Calculated properties

PbSi3O8 (Immm) was studied in DFT-r2SCAN, where its formation energy equals -2.18 eV/atom.
Within rev-vdW-DF2, Cu3 O4 Sr1 (Pmmm, orthorhombic) is found to have a formation energy of -1.23 eV/atom.
Within DFT-PBEsol, Ge1 Pt1 Sn1 (F-43m, cubic) is found to have a formation energy of -0.38 eV/atom.
BaBe(PO4)F (Cc) was studied in DFT-r2SCAN, where its formation energy equals -3.18 eV/atom.